Formula; Space group; Case; Method; Result; expt.
Sr2Cu3GaGe4; P-4m2; -; DFT-r2SCAN; "energy above hull (E_hull) 18 meV/atom; cohesive energy E_c 3.75 eV/atom; D(E_F) 0.33 per eV per atom; unrenormalised electronic heat capacity coefficient 7.7 mJ/(mol K²); calculated density 6.39 g/cm3"; -
Mg3Ti2Ru; P4/mmm; constrained to the Mg3Sc2Ru lattice; PBEsol+DMFT; γ 17.910 mJ/(mol K²); -
BaPbHf2O6; Imm2; -; DFT-PBEsol; "lowest optical phonon frequency at Γ (imaginary shown as negative) 14.31 1/cm; linear CTE α_avg (300 K) 5.043 ×10⁻⁶ K⁻¹; average Grüneisen parameter at 300 K 0.928; Cp (300 K) 209.7 J/(mol K); S at 298.15 K 274.4 J/(mol K); average high-frequency dielectric constant 5.381"; -
rock-salt ScN; Fm-3m; -; DFT-PBEsol; "linear CTE α_avg (300 K) 7.682 ×10⁻⁶ K⁻¹; average Grüneisen parameter at 300 K 1.767; Cp (300 K) 38.10 J/(mol K); S at 298.15 K 29.66 J/(mol K)"; linear thermal expansion coefficient = 8.4 10⁻⁶/K (face-centred cubic, 293 to 1343 K), heat capacity = 37.1 J/(mol K) (298.15 K), standard entropy = 30 J/(mol K)